{"formula": "CmF3", "sg": "P63/mmc", "xc": "r²SCAN", "mean Bader volume per curium atom [Å^3]": 15.7, "average atomic basin volume of fluorine from Bader analysis [Å^3]": 11.9}
{"formula": "Rb3BiNp2Te6", "sg": "C2/m, no. 12", "xc": "r²SCAN+rVV10", "average atomic basin volume of rubidium from Bader analysis [Å^3]": 30.1, "average atomic basin volume of bismuth from Bader analysis [Å^3]": 26.9, "average atomic basin volume of neptunium from Bader analysis [Å^3]": 24.4, "average atomic basin volume of tellurium from Bader analysis [Å^3]": 49.9}
{"formula": "Ba2ScNpSe6", "sg": "P21/c, no. 14", "xc": "r²SCAN+rVV10", "average atomic basin volume of barium from Bader analysis [Å^3]": 27.7, "average atomic basin volume of scandium from Bader analysis [Å^3]": 10.7, "average atomic basin volume of neptunium from Bader analysis [Å^3]": 19.1, "average atomic basin volume of selenium from Bader analysis [Å^3]": 34.3}
{"formula": "RaCo2N2", "sg": "I4/mcm, no. 140", "xc": "r²SCAN", "average atomic basin volume of radium from Bader analysis [Å^3]": 29.9, "average atomic basin volume of cobalt from Bader analysis [Å^3]": 14.4, "average atomic basin volume of nitrogen from Bader analysis [Å^3]": 13.9}